{"compound": "ScGaNb2O8", "space_group": "Cm", "method": "r2SCAN with the gap of HSE06, with independent particles", "film extinction coefficient at 193 nm": 1.03, "real part of the film's complex refractive index at 193 nm": 2.83}
{"compound": "Ti3V2Ge3", "space_group": "P63/mcm", "method": "r2SCAN, with independent particles", "film extinction coefficient at 193 nm": 2.28, "real part of the film's complex refractive index at 193 nm": 2.16, "thickness for OD 3 at 193 nm [nm]": 46}
{"compound": "Y3Ir", "space_group": "Pnma", "method": "r2SCAN, with independent particles", "film extinction coefficient at 193 nm": 1.54, "real part of the film's complex refractive index at 193 nm": 1.10, "thickness for OD 3 at 193 nm [nm]": 73}